DFT results

Formula, Symmetry, Functional, Remark, Result
Bi8Mg4Ca3Ba, I4mm, SevenNet-0 (machine-learned potential), -, cell volume 1019 Å³; number of atoms in the cell 32
Mg2LaN2, P-3m1, r2SCAN, -, cell volume (5 atoms) 71.25 Å³
Hg3As2BrCl, P1, r2SCAN+D3(BJ)-ATM+SOC, -, cell volume 206.5 Å³; number of formula units Z 1
Na2OsSbO6, R32, r2SCAN+rVV10, -, cell volume (hexagonal axes) 666.0 Å³; number of formula units Z 6
La4CuGaAs2F2, P63/mmc, r2SCAN, -, cell volume (Z = 2) 474.8 Å³; volume per atom 23.74 Å³
Rh4IrPtCu6, Cm, r2SCAN+SOC, -, cell volume (Z = 2) 310.4 Å³; volume per atom 12.93 Å³
PrPtP, P-6m2, r2SCAN, -, cell volume (Z = 1) 62.16 Å³; volume per atom 20.72 Å³
MnAu, Pm-3m, PBE, not the ground state, cell volume 33.63 Å³; number of formula units Z 1
SnThK2Se2S2, P2/m, PBEsol, -, cell volume 231.6 Å³; number of atoms in the cell 8
orthorhombic Sb2Se3, Pnma, PET-MAD-S 1.6+D3(BJ) (machine-learned potential), -, cell volume 557.5 Å³; number of atoms in the cell 20
SiSn, P-6m2, WC, -, cell volume 107.4 Å³; number of formula units Z 2; volume per atom 26.86 Å³
Rh6Al7, R-3m, PBE, -, "cell volume (hexagonal axes, Z = 3) 557.7 Å³"
Ga5P4As, Imm2, GFN1-xTB (tight binding), -, cell volume 455.2 Å³; number of formula units Z 2
Nb2SrBa3O9, P-3m1, LDA, -, cell volume 224.2 Å³; number of atoms in the cell 15; volume per atom 14.95 Å³
MoSi, P2_13, r2SCAN, -, cell volume (8 atoms) 114.6 Å³; volume per atom 14.33 Å³
YSrS2, R-3m, r2SCAN, -, cell volume (hexagonal axes) 285.1 Å³; number of formula units Z 3
YGe, Pnma, PBE, -, cell volume (8 atoms) 183.0 Å³
Cd5STe4, I-4m2, PET-OMAD-S (machine-learned potential), -, cell volume 642.8 Å³; number of formula units Z 2; volume per atom 32.14 Å³
VRhCoPt, Pmmm, PBEsol, -, cell volume (Z = 1) 51.14 Å³; volume per atom 12.79 Å³
Ba2MgTe3, Pnma, HSE06, -, cell volume 903.4 Å³; number of atoms in the cell 24
L10 NiFe, P4/mmm, LDA, -, cell volume 20.65 Å³; number of formula units Z 1
BiGaS3, R3c, PET-OMAD-S (machine-learned potential), -, "cell volume (hexagonal axes, 30 atoms) 655.8 Å³"
Ni5CoRh4, C2/m, r2SCAN, -, cell volume 242.5 Å³; number of atoms in the cell 20; volume per atom 12.13 Å³
MnZnCsF6, Imma, PBE+U, -, cell volume (36 atoms) 596.9 Å³
YScN2, C2/m, PBEsol, -, cell volume (Z = 6) 306.3 Å³
Ti3TeSe5, P31m, HSE06+D3(BJ), -, cell volume (9 atoms) 189.4 Å³
GdSAt, Pmmn, r2SCAN+rVV10, -, cell volume (6 atoms) 218.3 Å³
Pd2Sr2Si, Fdd2, r2SCAN, -, cell volume (Z = 8) 940.0 Å³
CsIrS2, P-3m1, PBEsol, -, cell volume (4 atoms) 88.29 Å³; volume per atom 22.07 Å³
VTiSi4, F222, MACE-MPA-0 (machine-learned potential), -, cell volume (24 atoms) 317.3 Å³
Zr3ScP2, I4mm, PBEsol, -, cell volume (12 atoms) 215.4 Å³
SnCoMn2, F-43m, MS-PBEl, -, cell volume 235.9 Å³; number of formula units Z 4; volume per atom 14.75 Å³